Computed values

According to HSE06, Y6BeI12 (space group R-3) has a theoretical band gap of 0.97 eV.
At the r2SCAN + spin-orbit coupling level, electrons in C12H24MgO2 (space group P-1) shows a thermoelectric power at 900 K and a carrier density of 1e+18 cm⁻³ of -757 μV K⁻¹, a thermoelectric power at 900 K and a carrier density of 1e+19 cm⁻³ of -558 μV K⁻¹, a thermoelectric power at 900 K and a carrier density of 1e+20 cm⁻³ of -360 μV K⁻¹ and a thermoelectric power at 900 K and a carrier density of 1e+21 cm⁻³ of -160 μV K⁻¹.
At the HSE06+BSE level, CuKCl₂ (space group I4̄2d, No. 122) (biaxial ε_∥ = +1.5%, (001) plane) shows an exciton binding energy (lowest direct state) of 0.703 eV and a lowest dipole-allowed exciton energy of 2.279 eV.
According to r2SCAN+rVV10, InSbSe (space group P2/m, No. 10) has a ΔH_f of -0.42 eV per atom.
According to r2SCAN+rVV10 shifted to the HSE06 gap, Al₂AgTe₃I (space group Cm, No. 8) has a refractive index at 589 nm in a direction 28° from the a axis of 2.72, a n (λ = 589 nm, E at 37° to c) of 2.74 and an index of refraction for b-polarized light (589 nm) of 2.76.
At the r2SCAN+rVV10 level, Cr(110) on CaWO4(112) (scheelite structure) (remark: this method failed a lab check: a work of adhesion's change between two substrates) shows a work of separation (WoS) of 1.26 J m⁻², a W_adh (upper limit 2 × metal surface energy) of 1.26 J m⁻² and an equilibrium contact angle of 127 deg.
At the r²SCAN level, Hg₂CdMg₂Te₅ (space group C222₁, No. 20) shows a ΔH_f of -0.61 eV per atom.
According to r²SCAN, Ca2Co5C4 (space group Fmmm) has a Fermi-level density of states of 0.41 per eV per atom.